Calculated properties

rhombohedral In2(CN2)3 (space group R-3c, no. 167), at 300 kelvin
functional: r2SCAN meta-GGA
isochoric heat capacity: 1.91 MJ/(m³ K)

monoclinic BaMo2O2(P2O7)2 (space group P21/c, no. 14), at 300 kelvin
functional: r2SCAN+U
isochoric heat capacity: 2.03 MJ/(m³ K)